Simulation summary

Crystal  Space group  Case  Theory  Remark  Result
monoclinic hafnium oxide  -  Ba-Zr pair (BaHf–ZrHf)  HSE06 hybrid DFT  the host may rearrange around Ba_Hf–Zr_Hf(+1); a lower state of Ba_Hf–Zr_Hf(+1) may be missing; the host may rearrange around Ba_Hf(+1); a lower state of Ba_Hf(+1) may be missing  E_bind (Fermi level at the host's own trapped hole's level, energy cost of separating the pair) -0.02 eV
wurtzite gallium nitride  P6_3mc  C-Li pair (CN–LiGa)  HSE06 hybrid DFT  C_N–Li_Ga(+5) can rearrange into a lower defect; C_N–Li_Ga(+5) may not be converged; C_N–Li_Ga can rearrange into a lower defect; the host may rearrange around C_N(+3)  E_bind (Fermi level at the valence band maximum, energy cost of separating the pair) 5.96 eV
monoclinic zirconia  -  Si-Ti pair (SiZr–TiZr)  PBE0  some electrons of Si_Zr–Ti_Zr(-2) may be the host's own  E_bind ((Si_Zr–Ti_Zr)′′ from Si_Zr′ + Ti_Zr′, energy cost of separating the pair) 0.17 eV
4H-silicon carbide  -  Ga-Mg pair (GaSi–MgSi)  HSE06 hybrid DFT  -  E_bind ((Ga_Si–Mg_Si)^× from Ga_Si′ + Mg_Si^•, energy cost of separating the pair) 0.42 eV; E_bind ((Ga_Si–Mg_Si)′ from Ga_Si′ + Mg_Si^×, energy cost of separating the pair) 0.08 eV; E_bind ((Ga_Si–Mg_Si)′′ from Ga_Si′ + Mg_Si′, energy cost of separating the pair) -0.29 eV; E_bind ((Ga_Si–Mg_Si)′′′ from Ga_Si′ + Mg_Si′′, energy cost of separating the pair) -1.01 eV